DFT results

With r2SCAN, we obtain for hexagonal In3CoLa8 (space group P63mc) an energy above the convex hull of 0.0 meV atom⁻¹, a cohesive energy E_c of 4.02 eV atom⁻¹, a DOS at E_F of 0.34 per eV per atom, a bare Sommerfeld coefficient of 9.5 mJ/(mol K²) and a crystallographic density D_x of 6.69 g cm⁻³.

With r2SCAN, we obtain for orthorhombic Ru3Fe (space group Pmmn) an energy above the convex hull of 85 meV atom⁻¹, a cohesive energy E_c of 5.80 eV atom⁻¹, a DOS at E_F of 0.80 per eV per atom, a bare Sommerfeld coefficient of 7.52 mJ/(mol K²) and a crystallographic density D_x of 11.37 g cm⁻³.

Calculations on cubic AlMgSr2 (space group Fm-3m) with r2SCAN yield an energy above the convex hull of 82 meV atom⁻¹, a cohesive energy E_c of 2.31 eV atom⁻¹, a DOS at E_F of 0.70 per eV per atom, a bare Sommerfeld coefficient of 6.56 mJ/(mol K²) and a crystallographic density D_x of 2.83 g cm⁻³.

With r2SCAN, we obtain for orthorhombic RhCo6Fe5 (space group Cmmm) an energy above the convex hull of 23 meV atom⁻¹, a cohesive energy E_c of 4.92 eV atom⁻¹, a DOS at E_F of 0.52 per eV per atom, a bare Sommerfeld coefficient of 14.8 mJ/(mol K²) and a crystallographic density D_x of 8.73 g cm⁻³.